Formula & Symmetry & Method & Result \\
\hline
V3Zr3C2N4 & P3m1 & r²SCAN & cell volume (Z = 1) 126.6 Å³ \\
Hf6CNO & P312 & GGA-PBEsol & conventional cell volume 136.9 Å³; number of atoms in the cell 9 \\
Cu2PbO2 & C2/c & r²SCAN & unit-cell volume (20 atoms) 300.6 Å³ \\
AuInO2 & R-3m & r²SCAN & cell volume (hexagonal axes, Z = 3) 177.0 Å³ \\